When AuV₄C₂S (P6̄m2, No. 187) is calculated with LDA, the volume of the conventional unit cell (Z = 1) is 90.58 Å³ and the volume per atom is 11.32 Å³.

We ran PBEsol on AlScN₂ (R3̄m, No. 166) and found that its cell volume V (hexagonal axes) is 233.6 Å³ and its number of formula units Z is 6.

We ran LDA on TiCaO₃ (Amm2, No. 38) and found that its volume of the unit cell (Z = 2) is 111.6 Å³.

We ran SCAN+rVV10 on AuAgTi₄Zr₆ (I4/mmm, No. 139) and found that its cell volume (Z = 2) is 476.6 Å³.

When NiI (Fm-3m) is calculated with LDA, the volume of the conventional unit cell (8 atoms) is 151.5 Å³ and the volume per atom is 18.94 Å³.

We ran r²SCAN on Mg₅AgS₆ (C2/m, No. 12) and found that its cell volume V is 430.3 Å³ and its number of atoms in the cell is 24.

When 1T-HfSe₂ is calculated with SCAN+rVV10, the unit cell volume (Z = 1) is 74.97 Å³.

We ran rev-vdW-DF2 on Hf₃TiSe₂Te₆ (P3m1, No. 156) and found that its unit cell volume is 338.2 Å³ and its number of formula units Z is 1.